Simulation summary

We ran r2SCAN on the (11-23) surface plane of Zr2Nb6Fe11 (space group P-6m2) and found that its surface energy is 2.53 J/m2. We ran an optimally tuned hybrid (PBE-based, with a spin-orbit correction) on Hf2SeS5 (space group Pm) and found that its calculated excess of the least direct gap over the band gap, by the optimally tuned hybrid is 0.08 eV. We ran r2SCAN+rVV10 on Fr3NaCl4 (space group Amm2) and found that its field gradient Vzz (Na) is -1.20 ×10²¹ V/m², its field gradient's asymmetry (Na) is 0.55, its quadrupole coupling size (Na) is 3.01 MHz and its highest NQR line (Na) is 1.58 MHz. When LaPtIn3 (space group I4mm) is calculated with r2SCAN, the electrons per atom (filled shells, In 5s) is 1.1, the band centre from the Fermi level (filled shells, In 5s) is -5.80 eV, the electrons per atom (filled shells, In 5p) is 2.1 and the band centre from the Fermi level (filled shells, In 5p) is -3.02 eV.